First-principles data

According to DFT (r2SCAN), the lanthanum vanadium nitride La₃V₂N₆ (No. 139) has a superconducting gap parameter Δ of 0.34 meV, a spread in the pairing gap Δ of 62 %, a London penetration length of 93 nm, a ξ of 140 nm, an electronic heat capacity coefficient renormalised by electron-phonon coupling of 13 mJ/(K² mol of formula units) and a density of states at the Fermi level for both spins of 0.32 per eV per atom.

At the DFT (r2SCAN) level, the barium palladium phosphide BaPd₂P₄ (No. 139) shows a superconducting gap parameter Δ of 0.026 meV, a London penetration length of 79 nm, a ξ of 3000 nm, an electronic heat capacity coefficient renormalised by electron-phonon coupling of 5.5 mJ/(K² mol of formula units), a density of states at the Fermi level for both spins of 0.24 per eV per atom and a Drude plasma frequency of 3.0 eV.

At the DFT (r2SCAN) level, Hf₂Zn intermetallic (No. 139) shows a superconducting gap parameter Δ of 0.093 meV, a London penetration length of 55 nm, a ξ of 710 nm, an electronic heat capacity coefficient renormalised by electron-phonon coupling of 6.9 mJ/(K² mol of formula units), a density of states at the Fermi level for both spins of 0.66 per eV per atom and a Drude plasma frequency of 4.3 eV.

According to DFT (r2SCAN), Heusler ScPd₂Al (No. 225) has a superconducting gap parameter Δ of 0.12 meV, a spread in the pairing gap Δ of 100 %, a London penetration length of 41 nm, a ξ of 770 nm, an electronic heat capacity coefficient renormalised by electron-phonon coupling of 6.7 mJ/(K² mol of formula units) and a density of states at the Fermi level for both spins of 0.47 per eV per atom.

According to DFT (r2SCAN), Hf₄CN₃ (No. 221) has a superconducting gap parameter Δ of 0.84 meV, a spread in the pairing gap Δ of 51 %, a London penetration length of 34 nm, a ξ of 150 nm, an electronic heat capacity coefficient renormalised by electron-phonon coupling of 8.1 mJ/(K² mol of formula units) and a density of states at the Fermi level for both spins of 0.26 per eV per atom.

At the PBEsol + SOC level, BaAuAl₂ intermetallic (No. 63) shows a superconducting gap parameter Δ of 0.025 meV, a London penetration length of 61 nm, a ξ of 3400 nm, an electronic heat capacity coefficient renormalised by electron-phonon coupling of 5.7 mJ/(K² mol of formula units), a density of states at the Fermi level for both spins of 0.44 per eV per atom and a Drude plasma frequency of 3.8 eV.

According to DFT (r2SCAN), LaRh2Si2 (I4/mmm) has a superconducting gap parameter Δ of 0.088 meV, a London penetration length of 58 nm, a ξ of 780 nm, an electronic heat capacity coefficient renormalised by electron-phonon coupling of 8.7 mJ/(K² mol of formula units), a density of states at the Fermi level for both spins of 0.51 per eV per atom and a Drude plasma frequency of 4.1 eV.

According to DFT (r2SCAN), the lutetium nickel germanide LuNi₂Ge₂ (No. 139) has a superconducting gap parameter Δ of 0.10 meV, a London penetration length of 48 nm, a ξ of 710 nm, an electronic heat capacity coefficient renormalised by electron-phonon coupling of 10 mJ/(K² mol of formula units), a density of states at the Fermi level for both spins of 0.58 per eV per atom and a Drude plasma frequency of 5.0 eV.

According to PBEsol + SOC, Rh3Tl2S2 (R-3m) has a superconducting gap parameter Δ of 0.68 meV, a spread in the pairing gap Δ of 41 %, a London penetration length of 91 nm, a ξ of 50 nm, an electronic heat capacity coefficient renormalised by electron-phonon coupling of 21 mJ/(K² mol of formula units) and a density of states at the Fermi level for both spins of 0.72 per eV per atom.

According to DFT (r2SCAN), the molybdenum silicide Mo₂Si (No. 140) has a superconducting gap parameter Δ of 0.78 meV, a spread in the pairing gap Δ of 37 %, a London penetration length of 53 nm, a ξ of 71 nm, an electronic heat capacity coefficient renormalised by electron-phonon coupling of 7.9 mJ/(K² mol of formula units) and a density of states at the Fermi level for both spins of 0.67 per eV per atom.